Simulation summary

Calculations on the Sc-Ni-Pd-In compound ScNiPdIn (space group F-43m, no. 216) with optB88-vdW yield a volume of the conventional unit cell of 265.9 Å³ and a number of atoms in the cell of 16.
With DFT (PBE), we obtain for IrCoGeSi (space group P21) a unit-cell volume of 104.5 Å³ and a number of formula units Z of 2.
With DFT (r2SCAN), we obtain for Ac3Na3S4Se2 (space group P-3m1, no. 164) a conventional cell volume (Z = 1) of 341.8 Å³.
Calculations on the Cr-Co-Ga compound Cr2CoGa (space group Fm-3m, no. 225) with SevenNet-l3i5 (machine-learned potential) yield a unit-cell volume (16 atoms) of 198.1 Å³.
Calculations on rock-salt strontium monosulfide with DFT (r2SCAN) yield a unit-cell volume of 221.2 Å³, a number of formula units Z of 4 and a volume per atom of 27.65 Å³.
Calculations on cotunnite-type calcium dihydride with MACE-MPA-0 (machine-learned potential) yield a cell volume (Z = 4) of 144.2 Å³.
Calculations on α-ThSi2-type lanthanum disilicide with optB86b-vdW yield a unit cell volume (12 atoms) of 258.2 Å³ and a volume per atom of 21.52 Å³.
Calculations on ReS2Se2Sn (space group P3m1, no. 156) with rev-vdW-DF2 yield a unit cell volume of 132.2 Å³ and a number of atoms in the cell of 6.
With r2SCAN+rVV10, we obtain for AlGeSe (space group R-3m, no. 166) a unit-cell volume (hexagonal axes) of 875.9 Å³ and a number of atoms in the cell of 36.
With DFT (PBE), we obtain for magnesium bichromate (space group Pm, no. 6) a volume of the conventional unit cell (20 atoms) of 592.0 Å³.
Calculations on As2K3LaO8 (space group P21, no. 4) with DFT (r2SCAN) yield a cell volume V (Z = 2) of 445.5 Å³.
Calculations on C28H32CdO9 (space group C2, no. 5) with MACE-MPA-0+D3(BJ) (machine-learned potential) yield a volume of the conventional unit cell (140 atoms) of 1378 Å³.
With DFT (PBEsol), we obtain for silver manganese iodide (AgMnI4) (space group C2, no. 5) (remark: not the ground state) a volume of the unit cell of 424.6 Å³, a number of atoms in the cell of 12 and a volume per atom of 35.38 Å³.
With r2SCAN+U+rVV10, we obtain for rubidium potassium cobalt bromide (RbKCo2Br6) (space group C2/c, no. 15) a cell volume V (40 atoms) of 1348 Å³.
Calculations on the La-Pt-Zn-Pd compound La4PtZn2Pd (space group Pmm2, no. 25) with r2SCAN+rVV10 yield a unit-cell volume of 208.2 Å³, a number of formula units Z of 1 and a volume per atom of 26.03 Å³.
With DFT (LDA), we obtain for Hf2PS2 (space group R-3m, no. 166) a volume of the unit cell (hexagonal axes) of 287.7 Å³ and a number of formula units Z of 3.